DFT results

We ran r2SCAN + spin-orbit coupling on electrons in In2GeTe4 (I-4) (remark: The undoped crystal's own electrons and holes change the coefficient by 10 μV/K or more up to 10¹⁸ per cm³ at 600 K and up to 10¹⁹ at 900 K, and the second set's often at heavier doping and lower temperature too. Those values hang on the gap, and on giving electrons and holes the same relaxation time. r2SCAN usually makes a gap too narrow. HSE06 gives these bands a gap of 0.99 eV) and found that its absolute Seebeck coefficient S(T = 900 K) at doping level N = 1e+18 cm⁻³ is -145 μV/K, its absolute Seebeck coefficient S(T = 900 K) at doping level N = 1e+19 cm⁻³ is -412 μV/K, its absolute Seebeck coefficient S(T = 900 K) at doping level N = 1e+20 cm⁻³ is -334 μV/K and its absolute Seebeck coefficient S(T = 900 K) at doping level N = 1e+21 cm⁻³ is -156 μV/K.